First-principles data

La<sub>3</sub>BC<sub>2</sub>Br<sub>2</sub> (Pnma, No. 62) was studied in r2SCAN, where its N(E<sub>F</sub>) equals 0.16 per eV per atom.
Within r²SCAN+rVV10, Zr2BiAs (R-3m) is found to have a density of states N(E) averaged over approximately E<sub>F</sub> ± 0.2 eV of 0.436 states/eV per atom and an avg. Fermi velocity v<sub>F</sub> of 3.946 10⁵ m/s.